DFT results

DFT (r2SCAN) predicts that Ag2BaHg2S4 (P4/nbm, tetragonal) has a cell volume (Z = 2) of 510.5 Å³.
r²SCAN+rVV10 gives Fr2AgScBr6 (Fm-3m) a volume of the unit cell (Z = 4) of 1316 Å³ and a volume per atom of 32.91 Å³.
DFT-PBEsol predicts that Ti2Se (C2/m) has a unit cell volume of 419.0 Å³ and a number of formula units Z of 8.
DFT (r2SCAN) gives Ag2La2Y (P4/mbm, tetragonal) a unit cell volume of 291.9 Å³, a number of formula units Z of 2 and a volume per atom of 29.19 Å³.
PET-OMat-S+D3(BJ) (machine-learned potential) gives HfCl2Br2 (P2/c) a volume of the conventional unit cell of 301.5 Å³ and a number of formula units Z of 2.
DFT (r2SCAN) gives NpO6S (P2_1/c, monoclinic) a volume of the conventional unit cell (Z = 4) of 492.5 Å³.
PET-OMat-S (machine-learned potential) gives MnGe2 (I4/mmm) a unit cell volume (Z = 2) of 83.42 Å³ and a volume per atom of 13.90 Å³.
DFT-PBEsol predicts that In3N2Sb (P3m1) has a unit cell volume (Z = 2) of 239.3 Å³.
PET-OMAD-S (machine-learned potential) gives Hg3S2Se (Pmn21) a volume of the unit cell (12 atoms) of 317.1 Å³.
DFT (r2SCAN) gives CdPbSe2 (C2/m, monoclinic) a volume of the conventional unit cell of 418.5 Å³ and a number of atoms in the cell of 16.
DFT-PBE predicts that calcite-type CO3Zn has a unit cell volume (hexagonal axes) of 293.0 Å³ and a number of atoms in the cell of 30.
BKS (force field) predicts that O2Si (P6_222, hexagonal) has a cell volume (Z = 3) of 124.3 Å³.